DFT results

According to r2SCAN, Ba2 Cu1 O6 Pt1 (#164) has a paramagnetic Curie–Weiss temperature of 175 K. According to r²SCAN-L, La1 Pd6 Zr1 (#123) (-0.75% [100] uniaxial strain) has a mean atomic volume of 17.5 Å3/atom. At the r2SCAN level, K3Zn2F7 (I4/mmm) shows an average Bader volume of K of 18.5 Å^3, an average Bader volume of Zn of 8.3 Å^3 and an average Bader volume of F of 14.3 Å^3. At the vdW-DF2 level, Ti3AlC2 MAX phase shows a ΔHf of -0.72 eV per atom.